- Ti$_3$Mn$_2$Al$_3$ in Immm: r²SCAN (remark: metallic, and in good metals electrons carry most of the heat) Pugh ratio (K/G) 1.48, longitudinal sound velocity 6.40 km s⁻¹, transverse acoustic velocity 3.82 km s⁻¹, Debye velocity 4.22 km s⁻¹, θ$_{Debye}$ 506 K, κ$_{ph}$,min 1.3 W m-1 K-1
- Mg3Ir4Al7 in C2/m: r²SCAN (remark: metallic, and in good metals electrons carry most of the heat) Pugh ratio (K/G) 2.34, longitudinal sound velocity 5.23 km s⁻¹, transverse acoustic velocity 2.73 km s⁻¹, Debye velocity 3.05 km s⁻¹, θ$_{Debye}$ 357 K, κ$_{ph}$,min 0.92 W m-1 K-1